First-principles data

1. rhombohedral Pt3AuSi6 [R-3m]: MACE-MPA-0 (machine-learned potential) second-order elastic constant C44 16.88 GPa, VRH Poisson's ratio 0.419, longitudinal wave speed cL in a polycrystal 4.071 km/s, transverse wave speed cT in a polycrystalline solid 1.522 km/s, θD from the mean sound velocity 201.6 K
2. trigonal SrPb2Se3 [P-3m1]: PET-MAD-S 1.6 (machine-learned potential) second-order elastic constant C44 38.68 GPa, VRH Poisson's ratio 0.266, longitudinal wave speed cL in a polycrystal 3.487 km/s, transverse wave speed cT in a polycrystalline solid 1.970 km/s, θD from the mean sound velocity 209.9 K
3. trigonal W2Mo2S7Se [P3m1]: PET-OMAD-S+D3(BJ) (machine-learned potential) second-order elastic constant C44 27.45 GPa, VRH Poisson's ratio 0.232
4. rhombohedral HgZn4S2Se3 [R3m]: MACE-MPA-0 (machine-learned potential) second-order elastic constant C44 19.56 GPa, VRH Poisson's ratio 0.316, longitudinal wave speed cL in a polycrystal 4.054 km/s, transverse wave speed cT in a polycrystalline solid 2.101 km/s, θD from the mean sound velocity 244.0 K
5. cubic Zn3NF3 [Pm-3m]: PBEsol second-order elastic constant C44 53.84 GPa, VRH Poisson's ratio 0.323, longitudinal wave speed cL in a polycrystal 6.101 km/s, transverse wave speed cT in a polycrystalline solid 3.119 km/s, θD from the mean sound velocity 468.4 K
6. tetragonal Hf5Mn4Ru [P4/mmm]: MACE-MPA-0 (machine-learned potential) second-order elastic constant C44 72.03 GPa, VRH Poisson's ratio 0.255, longitudinal wave speed cL in a polycrystal 4.471 km/s, transverse wave speed cT in a polycrystalline solid 2.563 km/s, θD from the mean sound velocity 335.2 K
7. MnFe7 [Fm-3m]: PBEsol (remark: doubtful) second-order elastic constant C44 226.6 GPa, maximum local spin moment 2.200 μ_B, VRH Poisson's ratio 0.251, longitudinal wave speed cL in a polycrystal 6.808 km/s, transverse wave speed cT in a polycrystalline solid 3.925 km/s, θD from the mean sound velocity 597.2 K
8. HgZnSSe [R3m]: Stillinger-Weber (force field) second-order elastic constant C44 22.99 GPa, VRH Poisson's ratio 0.332, longitudinal wave speed cL in a polycrystal 3.948 km/s, transverse wave speed cT in a polycrystalline solid 1.980 km/s, θD from the mean sound velocity 229.7 K
9. rhombohedral Cd3Hg2STe4 [R3m]: PBEsol second-order elastic constant C44 12.12 GPa, VRH Poisson's ratio 0.355, longitudinal wave speed cL in a polycrystal 3.078 km/s, transverse wave speed cT in a polycrystalline solid 1.459 km/s, θD from the mean sound velocity 153.4 K
10. tetragonal Zr4NiGa [I422]: MACE-MPA-0 (machine-learned potential) second-order elastic constant C44 39.54 GPa, VRH Poisson's ratio 0.357, longitudinal wave speed cL in a polycrystal 4.543 km/s, transverse wave speed cT in a polycrystalline solid 2.143 km/s, θD from the mean sound velocity 266.5 K
11. tetragonal Pt3Ni5 [P4/mmm]: MACE-MPA-0 (machine-learned potential) second-order elastic constant C44 117.3 GPa, VRH Poisson's ratio 0.324, longitudinal wave speed cL in a polycrystal 4.863 km/s, transverse wave speed cT in a polycrystalline solid 2.481 km/s, θD from the mean sound velocity 353.4 K
12. hexagonal Zr3NiAuCuAl3 [P-6]: PET-OMat-S (machine-learned potential) second-order elastic constant C44 87.27 GPa, VRH Poisson's ratio 0.311, longitudinal wave speed cL in a polycrystal 5.184 km/s, transverse wave speed cT in a polycrystalline solid 2.713 km/s, θD from the mean sound velocity 350.1 K